Calculated properties

AgLu4C2I (P-6m2) by r2SCAN+rVV10 -> density 10.00 g/cm3, energy relative to the most stable decomposition products 23 meV atom⁻¹, atomisation energy per atom 5.46 eV per atom, electronic density of states at the Fermi level N(EF) 0.34 per eV per atom